According to r²SCAN+rVV10, LaCuTe2 (space group P2/m) has a n(La 5d) per atom summed over filled states of 2.0, a n(La 4f) per atom summed over filled states of 0.2, a VBM-referenced center of mass of the occupied La 4f partial DOS of -1.40 eV, a n(Cu 3d) per atom summed over filled states of 9.8, a VBM-referenced center of mass of the occupied Cu 3d partial DOS of -2.28 eV and a n(Te 5s) per atom summed over filled states of 1.7.
According to r²SCAN+U, NiCoRhO4 (space group P4_122) (evaluated at temperature T = 300 K) has a median phonon MFP for thermal transport of 110 nm, a median heat-carrier speed of 3.2 km/s and a thermal-conductivity-weighted median phonon lifetime of 29 ps.
At the r2SCAN level, Zn2MoO4(SeO3) (space group P21) shows an isochoric specific heat capacity (298 K) of 0.499 kJ/(kg K).
According to r²SCAN+rVV10 with HSE06 band edges, Ti(0001) bonded to ZrO2(101) (tetragonal zirconia structure) has a Schottky barrier to the conduction band of 1.26 eV.
At the HSE06 level, CsTlCu2O2 (space group Pmmn) (temperature: 300) shows a HSE06 BTE lattice thermal conductivity κL in the best-conducting direction at 300 K of 0.60 W/m·K, an average lattice thermal conductivity without isotope scattering at 300 K from the Boltzmann transport equation using HSE06 of 0.50 W/m·K, a 4ph share of the total scattering rate of heat-carrying phonons at 300 K (HSE06 phonon BTE) of 22.2 %, a phonon mean free path at which the normalized cumulative κL reaches 0.5 (BTE with HSE06, T = 300 K) of 6.4 nm, an a-axis lattice thermal conductivity at 300 K (BTE, HSE06) of 0.60 W/m·K and a bb component of the lattice thermal conductivity tensor at 300 K (BTE with HSE06 force constants) of 0.59 W/m·K.
According to HSE06+BSE, SnGeO4 (space group Cmmm) has a BSE refractive index at 589 nm of 2.064.
According to r²SCAN+rVV10 with HSE06 band edges, a vacancy on the Li sublattice in Li2Ba2SbAs (space group P-6m2) (crystallographic site 1a located at 0, 0, 0) (remark: further charges may be stable) has an unpaired-electron count n_unp at a net charge of 0 of 1 and an unpaired-electron count n_unp at a net charge of -1 of 0.00.
At the r2SCAN level, Ca2Zn4GaSi3 (space group P-4m2) shows a reflectance (λ = 450 nm) of 55 %, a reflectance (λ = 550 nm) of 48 %, a reflectance (λ = 633 nm) of 46 % and a reflectance (λ = 650 nm) of 45 %.
At the HSE06 with spin–orbit coupling level, SbSe (space group Imm2) shows an undoped a-axis Seebeck coefficient at 300 K of 88 uV/K, an undoped a-axis Seebeck coefficient at 600 K of 2 uV/K, an undoped a-axis Seebeck coefficient at 900 K of -34 uV/K, an intrinsic Seebeck coefficient along the b axis at 300 K of -67 uV/K, an intrinsic Seebeck coefficient along the b axis at 600 K of -5 uV/K and an intrinsic Seebeck coefficient along the b axis at 900 K of 97 uV/K.
At the r2SCAN level, MoB2 (space group P6_3/mmc) shows an interband ε2 averaged over 800–2500 nm of 44.
At the PBEsol level, Na2InLaIBr5 (space group P1) shows an E_form of -1.59 eV/atom.
At the r2SCAN level, ScTi3Ga4 (space group Pmma) shows a net magnetization of 0.28 μB per atom.
At the HSE06 level, interstitial H in BaCu2SnS4 (space group P3121) shows a (+/−) thermodynamic transition level above the valence band edge of 1.01 eV and a (+/−) thermodynamic transition level below the conduction band edge of 0.59 eV.
According to r²SCAN+DMFT at 600 K with no U on the anions and a fixed double counting, Fe2Al2SiTe2 (space group P2_1/m) has a DMFT luminous transmittance of a 10 nm thick metallic film of 56 %, a PM-phase bandgap Eg in the DMFT calculation of optical spectra of 0.0 eV, a conductivity spectral weight from 0 to 0.5 eV in DMFT, normalised to its band-theory value of 69 %, a DMFT-calculated linear absorption coefficient for 5000 nm light of 17.2 per μm, a R(5000 nm) from DMFT of 70 % and a flat-surface solar absorptivity calculated by DMFT of 66 %.
According to r2SCAN, Suzuki-type Li6MgBr8 (space group Fm-3m) has an Eg (r2SCAN, no SOC) of 5.57 eV.
At the r2SCAN level, Y5Ga2Si2 (space group Cmce) shows a real part of the dielectric function at 633 nm of 1.6 and an imaginary relative permittivity (2nk) at 633 nm of 16.
According to r2SCAN, HfNiAl (space group P-62m) has a cell volume per atom of 15.4 Å³ per atom.
At the r²SCAN with HSE06 band edges level, an Y3Si5/Ga2AsSb(001) stack (remark: this method failed a lab check: a barrier's change between two contacts on one III–V crystal; this method failed a lab check: a barrier's change between two nitrides or other such compounds on Si or Ge) shows a Schottky barrier to the conduction band of -0.236 eV and a Schottky barrier to the valence band of 0.647 eV.
At the HSE06 level, AlVO4 (space group P-1) shows a net magnetization of 0.00 μB per atom.
At the HSE06 level, CsRbGa2O4 (space group Pbca) shows a calculated minimum direct energy gap of 4.97 eV.
At the r2SCAN level, the (10-11) surface of YSi2 (space group P6/mmm) (13.1 Å film) shows a density of states N(E) averaged over approximately EF ± 0.2 eV of 0.501 states/eV per atom.
At the HSE06 level, YZr4O9 (space group P1) shows a calculated electronic band gap of 0.96 eV.
According to r2SCAN, BaAuScSe2S (space group Cmcm) has an E_form of -1.63 eV/atom.
According to HSE06, Zn3AsI3 (space group Pm) has a calculated minimum direct energy gap of 2.51 eV, a bandgap calculated with spin–orbit coupling (SOC) of 2.41 eV and a calculated direct gap Eg,dir with spin-orbit coupling included of 2.41 eV.